Simulation summary

Crystal  Space group  Theory  Bulk elastic modulus [GPa]
ScZrZnIn  Pmmm  r2SCAN  88